According to HSE06+D3, KLi4Mg2Bi2Sb (R3m) has a unit cell volume (hexagonal axes) of 678.9 Å³ and a number of formula units Z of 3.